First-principles data

ScAcSO$_6$ [P312, No. 149] by DFT-r2SCAN → volume 13.0 Å³/atom
Ca2InRuO6 [C2/m] by DFT-r2SCAN → volume 12.3 Å³/atom